- La2CoRu2 [Immm]: r2SCAN field gradient Vzz (La) 5.87 ×10²¹ V/m², field gradient's asymmetry (La) 0.60, quadrupole coupling size (La) 29.2 MHz, highest NQR line (La) 6.03 MHz, field gradient Vzz (Co) 4.24 ×10²¹ V/m², field gradient's asymmetry (Co) 0.05